Computed values

Formula & Symmetry & Theory & Result \\
\hline
tetragonal LiGeBO$_4$ & I$\bar{4}$, no. 82 & r²SCAN & zz component of the O electric-field-gradient tensor in its principal axis system 10.7 ×10²¹ V/m²; (V$_{xx}$ − V$_{yy}$)/V$_{zz}$ at the O site 0.63; absolute value of eQV_zz/h at the oxygen nucleus 6.62 MHz; highest NQR transition frequency for O 1.86 MHz \\
tetragonal Ca$_2$PtCu$_3$Sn$_4$ & P$\bar{4}$m2, no. 115 & r²SCAN & zz component of the Ca electric-field-gradient tensor in its principal axis system -0.40 ×10²¹ V/m²; (V$_{xx}$ − V$_{yy}$)/V$_{zz}$ at the Ca site 0.92; absolute value of eQV_zz/h at the calcium nucleus 0.393 MHz; highest NQR transition frequency for Ca 0.076 MHz \\
cubic InGa$_4$Bi & F$\bar{4}$3m, no. 216 & r²SCAN & zz component of the In electric-field-gradient tensor in its principal axis system 0.00 ×10²¹ V/m²; zz component of the Ga electric-field-gradient tensor in its principal axis system -2.43 ×10²¹ V/m²; (V$_{xx}$ − V$_{yy}$)/V$_{zz}$ at the Ga site 0.00; absolute value of eQV_zz/h at the gallium nucleus 10.0 MHz; highest NQR transition frequency for Ga 5.02 MHz; zz component of the Bi electric-field-gradient tensor in its principal axis system 0.00 ×10²¹ V/m² \\
orthorhombic CoNiB$_2$ & Amm2, no. 38 & r²SCAN & zz component of the Co electric-field-gradient tensor in its principal axis system -1.59 ×10²¹ V/m²; (V$_{xx}$ − V$_{yy}$)/V$_{zz}$ at the Co site 0.89; absolute value of eQV_zz/h at the cobalt nucleus 16.2 MHz; highest NQR transition frequency for Co 3.17 MHz; zz component of the Ni electric-field-gradient tensor in its principal axis system 2.62 ×10²¹ V/m²; (V$_{xx}$ − V$_{yy}$)/V$_{zz}$ at the Ni site 0.16 \\